{"formula": "La2Au4GeSi3", "sg": "No. 115", "xc": "DFT (r2SCAN)", "ρλ along the worst axis [×10⁻¹⁶ Ω m²]": 36.5}
{"formula": "SrSnS3", "sg": "No. 62", "case": "interstitial S", "xc": "hybrid DFT (HSE06)", "transition level (+2/0) above Ev [eV]": 0.62, "transition level (+2/0) below Ec [eV]": 0.99}